Simulation summary

Fe4Ta2O9 (P-3c1) by MACE-MPA-0 (machine-learned potential) → volume of the unit cell (Z = 2) 355.1 Å³, volume per atom 11.84 Å³
PtNiAl2 (#119) by PBEsol → volume of the unit cell 105.1 Å³, number of formula units Z 2, volume per atom 13.14 Å³